{"formula": "tetragonal SrAg6Ga2", "sg": "P4/mmm, No. 123", "xc": "r²SCAN", "bulk modulus K [GPa]": 72}
{"formula": "antiperovskite Ti3AlC", "xc": "r2SCAN+DMFT at 600 K with a fixed double counting", "smaller of the magnetic-ion shares of the valence and conduction band edge states in DMFT, taken as 0 when no gap exists or a wide band sets it [%]": 0.00}
{"formula": "Sn3SiO8", "sg": "R-3", "xc": "GGA-PBEsol", "hole effective mass (harmonic mean over directions) [m_e]": 2.203, "G_H [GPa]": 116.4, "VRH Young's modulus [GPa]": 299.5, "elastic modulus C11 [GPa]": 417.6, "elastic modulus C12 [GPa]": 175.3}
{"formula": "KTbP4O12", "sg": "P21", "xc": "r2SCAN shifted to the HSE06 gap", "remark": "4f levels left out", "direct absorption onset at α = 1 μm⁻¹ [eV]": 8.23, "computed absorption threshold measured from the band-gap energy [eV]": 0.81, "direct absorption onset at α = 10 μm⁻¹ [eV]": 8.78, "α_dir(589 nm) [per μm]": 0.00, "ideal solar cell efficiency for a 0.5 μm thick absorber with direct absorption only [%]": 0.0}